First-principles data

Formula  Symmetry  System  Method  Result
cubic TiS2  No. 205  -  LDA (VWN)  density of states within about 0.4 eV of the Fermi level 0.692 states/eV per atom
low-temperature orthorhombic La2CuO4  -  ε_biax = -1.5% in the (001) plane  r2SCAN meta-GGA  density of states within about 0.4 eV of the Fermi level 0.147 states/eV per atom; energy relative to the unstrained cell 4.740 meV/atom; mean in-plane stress, positive in tension -3.528 GPa
tetragonal CoNiIn12  No. 139  -  DFT (PBEsol)  density of states within about 0.4 eV of the Fermi level 0.547 states/eV per atom
cubic CaRhCu4  No. 216  Zn at the Cu position, substitution level 1/16  r2SCAN meta-GGA  density of states within about 0.4 eV of the Fermi level 0.412 states/eV per atom